Simulation summary

Formula	Space group	Theory	Result
double perovskite Ba2YTaO6	Fm-3m	DFT (r2SCAN)	highest zero-field quadrupole resonance frequency of the O nuclei 0.165 MHz
cubic Fr2RbScI6	Fm-3m	r2SCAN+rVV10	highest zero-field quadrupole resonance frequency of the I nuclei 82.2 MHz
Ba2PaIrO6	Fm-3m	DFT (r2SCAN)	highest zero-field quadrupole resonance frequency of the O nuclei 1.09 MHz
cubic Fr2LiTlCl6	Fm-3m	r2SCAN+rVV10	highest zero-field quadrupole resonance frequency of the Cl nuclei 14.6 MHz
Ra2LuBiO6	Fm-3m	DFT (r2SCAN)	highest zero-field quadrupole resonance frequency of the O nuclei 1.66 MHz
cubic Tl4SrZn3F12	Im-3m	DFT (r2SCAN)	highest zero-field quadrupole resonance frequency of the Zn nuclei 4.92 MHz